r2SCAN predicts that Gd2Te4O11 (C2/c) has a net magnetisation of 0.00 μB per formula unit.

r2SCAN gives hexagonal Rh$_3$HfGe$_2$ (P6$_3$/mmc, #194) a net magnetisation of 0.00 μB per formula unit.

r2SCAN gives trigonal Co$_3$Mn$_2$As (P$\bar{3}$m1, #164) a net magnetisation of 10.00 μB per formula unit.

r2SCAN predicts that hexagonal Re$_2$Hf$_9$U$_3$ (P6$_3$/mmc, #194) (remark: the magnetic order is undecided) has a net magnetisation of 5.72 μB per formula unit.

r²SCAN+rVV10 gives rhombohedral HfLi$_2$TeO$_6$ (R3, #146) a net magnetisation of 0.00 μB per formula unit.

r2SCAN predicts that orthorhombic Cr$_5$B$_4$ (Immm, #71) has a net magnetisation of 0.40 μB per formula unit.

r2SCAN gives VFe3 (Fmmm) (remark: doubtful; another spin order may be lower) a net magnetisation of 5.77 μB per formula unit.

r²SCAN+rVV10 predicts that P4O8 (C2/c) has a net magnetisation of 0.00 μB per formula unit.

r2SCAN predicts that orthorhombic GaCu$_4$Gd (Cmmm, #65) has a net magnetisation of 0.00 μB per formula unit.

r2SCAN gives tetragonal SnSi$_5$ (P4/nmm, #129) a net magnetisation of 0.00 μB per formula unit.

r2SCAN gives monoclinic Sn$_2$OIF (P2$_1$/m, #11) a net magnetisation of 0.00 μB per formula unit.

r2SCAN predicts that orthorhombic Hf$_3$Ge$_2$ (Cmmm, #65) has a net magnetisation of 0.00 μB per formula unit.

HSE06 predicts that orthorhombic MgLi$_2$O$_2$ (Pmma, #51) has a net magnetisation of 0.00 μB per formula unit.

r2SCAN predicts that rhombohedral PtMgH$_6$ (R$\bar{3}$, #148) has a net magnetisation of 0.00 μB per formula unit.

r2SCAN gives orthorhombic In$_2$Cu$_2$Ni$_3$Co (Fmmm, #69) (remark: another spin order may be lower) a net magnetisation of 1.48 μB per formula unit.

r²SCAN+rVV10 predicts that tetragonal silver antimony telluride (P4/mmm, #123) has a net magnetisation of 0.00 μB per formula unit.

r2SCAN gives double perovskite lanthanum nickel manganite (P2$_1$/c, #14) a net magnetisation of 5.0 μB per formula unit.

r²SCAN+U predicts that tetragonal Fe$_3$Mg$_7$O$_{10}$ (P4/mmm, #123) has a net magnetisation of 0.00 μB per formula unit.

r²SCAN+rVV10 predicts that tetragonal Mn$_2$Cs$_3$Br$_7$ (I4/mmm, #139) has a net magnetisation of 0.00 μB per formula unit.

HSE06 gives MgGaSiN3 (Cc) a net magnetisation of 0.00 μB per formula unit.

LDA predicts that BaNiS2O8 (R-3) (remark: another spin order may be lower) has a net magnetisation of 2.00 μB per formula unit.

HSE06 gives NdS2 (P21/c) (remark: other calculations of this phase find no net moment) a net magnetisation of 3.0 μB per formula unit.

r2SCAN gives orthorhombic Fe$_2$CaPN (Cmcm, #63) a net magnetisation of 0.00 μB per formula unit.

r2SCAN predicts that CoPtNi (P3m1) (remark: another spin order may be lower) has a net magnetisation of 2.97 μB per formula unit.